DFT results

Li3SbO4 (space group P2/c) by DFT (r2SCAN) → ΔE for Li2O(s) release 0.96 eV per formula unit